| crystal | space group | system | method | remark | result | observed |
|---|---|---|---|---|---|---|
| Cs2UO4 | I4/mmm | - | r2SCAN+rVV10 | - | formation energy -2.89 eV/atom | formation enthalpy = -1928 kJ/mol (298.15 K) |
| cadmium chloride (CdCl2) | R-3m | sheet, thickness of 4 layers | PBE+D4 | - | cleavage energy 0.19 J/m2 | - |
| L21 Mn2VAl | - | - | GGA-PBEsol | - | formation energy -0.28 eV/atom | - |
| Na2Sn(OH)6 | R-3 | - | r2SCAN+rVV10 | - | formation energy -1.46 eV/atom | - |
| Na2Mn3(AsO4)3 | C2/c | - | r2SCAN+U | - | density 4.27 g/cm³; energy above competing phases -17 meV/atom; states at Fermi level 0.08 per eV per atom | - |
| Sr-Ga-Sn compound SrGaSn | P6_3/mmc | wavelength: 633, thickness: 10 | r2SCAN+rVV10, for the best-conducting or the mean polarisation | - | energy of the lowest plasmon for the best-conducting or the mean polarisation 12.20 eV | - |
| HgPdV2S4 | C2/m | - | r²SCAN | - | largest atomic moment 1.41 μB; magnetisation 0.00 T; size of the spin polarisation at Fermi level 0.0 % | - |
| InGaAl2AsP2Sb | Pm | SL with (m, n) = (1, 1) | PET-MAD-S 1.6 (machine-learned potential) | - | volume 24.4 Å³/atom | - |
| Ti-Zn-Sn compound Ti6ZnSn | P-6m2 | - | r²SCAN | - | largest atomic moment 0.39 μB; magnetisation 0.01 T; size of the spin polarisation at Fermi level 4 % | - |
| Sc-Sn compound ScSn | I4_1/amd | - | r²SCAN | - | resistivity at 300 K of a square wire 8 nm wide in r2SCAN 55.2 μΩ cm | - |
| phi-AgIn2 | I4/mcm | biaxially strained by -0.5% in the (001) plane | GGA-PBEsol | doubtful | energy relative to the unstrained cell 0.429 meV/atom | - |
| potassium tin phosphide (KSnP) | P3m1 | - | r2SCAN+rVV10 | - | formation energy -0.45 eV/atom | - |